Computed values

trirutile-type MgBi2O6 (+3% uniaxial strain along [001]) was studied in r2SCAN, where its lowest optical phonon frequency at Γ (imaginary shown as negative) equals 69.30 1/cm.
BeInAlS4 (beryllium indium aluminum sulfide) in I-4, no. 82 was studied in r2SCAN, where its E above hull equals 9 meV/atom, its energy of cohesion equals 4.15 eV per atom and its density ρ equals 3.15 g/cc.